## AuIrBa$_2$N [P4/mmm, no. 123]
r2SCAN+rVV10 results
shear modulus: 34.3 GPa
Young's modulus: 89.2 GPa
Poisson ratio: 0.30
density: 9.14 g/cm³
hydrostatic bulk modulus: 66.6 GPa
universal anisotropy index: 3.3

## bixbyite diindium trioxide, interstitial vanadium diffusion, 5+ charge state
RPA+ on r2SCAN's orbitals results
remark: this method missed its lab check
migration barrier (in all three dimensions): 1.59 eV